{"compound": "TaCoIr2", "space_group": "I-4m2", "method": "PBEsol", "volume of the unit cell [Å³]": 110.6, "number of atoms in the cell": 8, "volume per atom [Å³]": 13.82}
{"compound": "CaMgScWO6", "space_group": "Cm", "method": "MS-B86bl", "volume of the unit cell (20 atoms) [Å³]": 238.6, "volume per atom [Å³]": 11.93}
{"compound": "UZr2", "space_group": "P-6m2", "method": "r2SCAN", "volume of the unit cell (Z = 1) [Å³]": 69.15}
{"compound": "ordered Ga0.25Al0.75As", "space_group": "Pm", "method": "GFN1-xTB (tight binding)", "volume of the unit cell [Å³]": 177.8, "number of atoms in the cell": 8, "volume per atom [Å³]": 22.22}